formula; symmetry; method; result
Y2Ni4Ga3Al; P-4m2; r2SCAN; "Y 4d orbital occupancy per atom 2.0; Y 4d-band center vs. EF (occupied states) -2.53 eV; Ni 3d orbital occupancy per atom 8.9; Ni 3d-band center vs. EF (occupied states) -2.00 eV; Ga 4s orbital occupancy per atom 1.2; Ga 4s-band center vs. EF (occupied states) -6.92 eV"
Sn₃Pd₃Mg; No. 148; r2SCAN; "Pd 4d orbital occupancy per atom 9.4; Pd 4d-band center vs. EF (occupied states) -3.56 eV; Sn 5s orbital occupancy per atom 1.4; Sn 5s-band center vs. EF (occupied states) -7.76 eV; Sn 5p orbital occupancy per atom 2.7; Sn 5p-band center vs. EF (occupied states) -3.43 eV"
FeBON; No. 129; r2SCAN; "N 2p orbital occupancy per atom 4.3; N 2p-band center vs. EF (occupied states) -6.65 eV"
AlGaTh; No. 187; r2SCAN; "Th 6d orbital occupancy per atom 2.9; Th 6d-band center vs. EF (occupied states) -2.21 eV; Th 5f orbital occupancy per atom 0.3; Th 5f-band center vs. EF (occupied states) -1.81 eV; Ga 4s orbital occupancy per atom 0.9; Ga 4s-band center vs. EF (occupied states) -7.39 eV"